First-principles data

melt-quenched amorphous Zn31Zr9.7In3.5O55.8 by r2SCAN+rVV10 (remark: a learned potential made the glass) => mass density 5.60 g/cm3
ScNb2O6 [P2_1/c] by r2SCAN (remark: has imaginary modes; may be too low, without LO-TO splitting) => highest phonon frequency ω_max 732 1/cm